Calculated properties

At the B3LYP level, Ag2Al2SeS3 (C2) shows a total magnetic moment per formula unit of 0.00 μB.

According to DFT-r2SCAN, Ti4Ir2Au2Zn (I4/mmm) has a total magnetic moment per formula unit of 0.00 μB.

At the r2SCAN+U+rVV10 level, VF2 (Pmmn) shows a total magnetic moment per formula unit of 0.00 μB.

At the DFT-r2SCAN level, SrLuCuS3 (Cmcm) shows a total magnetic moment per formula unit of 0.00 μB.

According to DFT-r2SCAN, Cu6Mn2S5 (Cc) has a total magnetic moment per formula unit of 0.00 μB.

According to DFT-r2SCAN, Li3Cd2IrO6 (C2/m) has a total magnetic moment per formula unit of 0.00 μB.

According to DFT (LDA), VZr2Se5S (Cm) (remark: another spin order may be lower) has a total magnetic moment per formula unit of 1.09 μB.

At the rev-vdW-DF2 level, BiTiO3 (P4mm) shows a total magnetic moment per formula unit of 0.55 μB.

According to AM05, Ba3CaFeRuO9 (P3m1) (remark: another spin order may be lower) has a total magnetic moment per formula unit of 5.21 μB.

At the r2SCANh level, YPtSb (F-43m) shows a total magnetic moment per formula unit of 0.00 μB.

At the DFT-r2SCAN level, NaLiThN2 (P3m1) shows a total magnetic moment per formula unit of 0.00 μB.

According to DFT-r2SCAN, Sc2Au5Al (P4/mmm) has a total magnetic moment per formula unit of 0.00 μB.

According to DFT-HSE06, EuI2 (europium(II) iodide) (P21/c) has a total magnetic moment per formula unit of 7.00 μB.

According to r2SCAN+rVV10, Pt4CuSb3 (Cmcm) has a total magnetic moment per formula unit of 0.00 μB.

According to DFT-r2SCAN, Mg2CrIr5B2 (P4/mbm) has a total magnetic moment per formula unit of 0.00 μB.

According to DFT-PBEsol, Ca3ZrTiRuO9 (Amm2) (remark: another spin order may be lower) has a total magnetic moment per formula unit of 0.83 μB.